[MACE-MPA-0 (machine-learned potential)] Hf2 Si1 (No. 140), copper substitutional on hafnium, 1 out of 16: substitution energy = 2.22 eV
[MACE-MPA-0 (machine-learned potential)] F6 Hg1 Rh1 (No. 148), antimony substitutional on mercury, 1 out of 4: substitution energy = -3.50 eV
[PBEsol] B6 C1 (No. 166), arsenic substitutional on carbon, 1 out of 8: substitution energy = -0.16 eV
[r2SCAN+D3(BJ)-ATM+SOC] Cd7 S2 Se3 Te2 (No. 8), chlorine substitutional on tellurium (site 1 of 2), 1 out of 6 (remark: doubtful: it includes the strain energy of another functional's geometry): substitution energy = -0.14 eV
[PET-OMat-S (machine-learned potential)] Ba1 Ca1 (No. 166), strontium substitutional on calcium, 1 out of 16: substitution energy = -0.08 eV
[PET-MAD-S 1.6 (machine-learned potential)] La6Sn2Te3S (P-1), Hf substituting for La (next to 2 S, 1 Sn and 3 Te), 1 in 18: substitution energy = 3.04 eV
[PBEsol] Cu1 Mo1 Nb1 W1 (No. 216), iron substitutional on copper, 1 out of 8: substitution energy = -0.79 eV
[PET-OMat-S (machine-learned potential)] O4 Sn1 Sr2 (No. 64), titanium substitutional on tin, 1 out of 4: substitution energy = -4.46 eV
[PBEsol] F2 H2 Sn1 (No. 4), indium substitutional on tin, 1 out of 6 (remark: doubtful: it includes the strain energy of another functional's geometry): substitution energy = 1.30 eV
[PET-OMAD-S+D3(BJ) (machine-learned potential)] perovskite ZnGeO3 (No. 62), palladium substitutional on germanium, 1 out of 8: substitution energy = 4.43 eV
[HSE06] A15 Ti3Au, iridium substitutional on gold, 1 out of 8 (remark: doubtful: it includes the strain energy of another functional's geometry): substitution energy = -1.11 eV
[LDA] rhombohedral CdSnO3, arsenic substitutional on oxygen, 1 out of 24 (remark: doubtful: it includes the strain energy of another functional's geometry): substitution energy = 6.03 eV
[mBEEF] At1 Fr1 (No. 221), bromine substitutional on astatine, 1 out of 16: substitution energy = -0.40 eV
[r2SCAN+SOC] ZrAuAl2 (P4/mmm), Pt substituting for Au, 1 in 8 (remark: doubtful: it includes the strain energy of another functional's geometry): substitution energy = -0.88 eV
[PBEsol] chalcopyrite CuInS2, bismuth substitutional on copper, 1 out of 8: substitution energy = 2.24 eV
[LDA] Pd2 Sb1 Zr1 (No. 194), gallium substitutional on antimony, 1 out of 8 (remark: doubtful: it includes the strain energy of another functional's geometry): substitution energy = -0.31 eV
[LDA] Al5 Co2 (No. 194), gallium substitutional on aluminum (next to 10 Al and 3 Co), 1 out of 20 (remark: doubtful: it includes the strain energy of another functional's geometry): substitution energy = 0.27 eV
[PET-OMAD-S (machine-learned potential)] Ag7 Pd2 (No. 189), cadmium substitutional on silver (13-fold site), 1 out of 21: substitution energy = -0.61 eV
[MS-PBEl] Si3 Ta5 (No. 69), tin substitutional on silicon (site 1 of 3), 1 out of 12 (remark: doubtful: it includes the strain energy of another functional's geometry): substitution energy = 1.36 eV
[r²SCAN] Bi1 Mn1 Pd6 (No. 123), nickel substitutional on palladium (next to 2 Bi, 2 Mn and 8 Pd), 1 out of 24: substitution energy = 0.64 eV
[PBEsol] Pd3In7 (Im-3m), Pt substituting for Pd, 1 in 12: substitution energy = -0.09 eV
[HSE06] Al1 Sb1, hafnium substitutional on aluminum, 1 out of 27 (remark: doubtful: it includes the strain energy of another functional's geometry): substitution energy = 1.71 eV
[SevenNet-l3i5 (machine-learned potential)] Cs1 P3 Zn4 (No. 123), potassium substitutional on cesium, 1 out of 4: substitution energy = 0.04 eV
[LDA] Co6 Mg1 P4 (No. 187), chlorine substitutional on phosphorus (9-fold site), 1 out of 12 (remark: doubtful: it includes the strain energy of another functional's geometry): substitution energy = 4.46 eV
[LDA] Cu2In2Sb (C2/m), Pt substituting for Cu, 1 in 12 (remark: doubtful: it includes the strain energy of another functional's geometry): substitution energy = -1.00 eV
[HSE06] In1 N4 Sc2 Y1 (No. 65), cadmium substitutional on indium, 1 out of 6: substitution energy = 2.28 eV
[vdW-DF-cx] Al1 Fe1 Mn1 Mo1 (No. 99), copper substitutional on manganese, 1 out of 8 (remark: doubtful: it includes the strain energy of another functional's geometry): substitution energy = 0.76 eV
[MACE-MPA-0 (machine-learned potential)] Hf2 Pt1 (No. 227), scandium substitutional on hafnium (14-fold site), 1 out of 16: substitution energy = -0.27 eV
[SOGGA] B1 Pt2 (No. 194), zirconium substitutional on platinum, 1 out of 16 (remark: doubtful: it includes the strain energy of another functional's geometry): substitution energy = -1.51 eV
[PBEsol] Ge3 Si5 Ti3 Zr1 (No. 3), arsenic substitutional on germanium (next to 2 Ge, 3 Si, 3 Ti and 2 Zr), 1 out of 9: substitution energy = -0.43 eV
[r2SCAN-L] Sb2 Sc2 Y1 Zr1 (No. 107), niobium substitutional on zirconium, 1 out of 5: substitution energy = 1.35 eV
[r2SCAN-L] Ta3Si5C8 (Pm), Ga substituting for Si (site 4 of 5), 1 in 10 (remark: doubtful: it includes the strain energy of another functional's geometry): substitution energy = 0.12 eV